formula & space group & method & result \\
\hline
YAu$_{7}$Zn$_{5}$ & Imm2 & r²SCAN & volume of the unit cell (26 atoms) 441.7 Å³; volume per atom 16.99 Å³ \\
SrMg$_{3}$SiN$_{4}$ & I4$_{1}$/a & B3LYP & volume of the conventional unit cell (Z = 16) 1822 Å³; volume per atom 12.65 Å³ \\
La2RuZn & P21/m & r²SCAN & cell volume (8 atoms) 203.2 Å³ \\
NbAu2 & P6/mmm & BLYP & cell volume V (Z = 1) 55.77 Å³ \\
CaZn4Se4Te & Imm2 & r²SCAN & volume of the conventional unit cell (20 atoms) 521.6 Å³ \\
HfNbSnS$_{6}$ & Cm & r²SCAN+D3(BJ) & volume of the unit cell 390.5 Å³; number of formula units Z 2 \\
Pr$_{2}$(O$_{2}$)$_{3}$ & R-3c & r²SCAN & volume of the conventional unit cell (hexagonal axes) 641.8 Å³; number of atoms in the cell 48; volume per atom 13.37 Å³ \\
tetragonal Na$_{3}$PS$_{4}$ & - & optB86b-vdW & unit-cell volume (16 atoms) 336.0 Å³ \\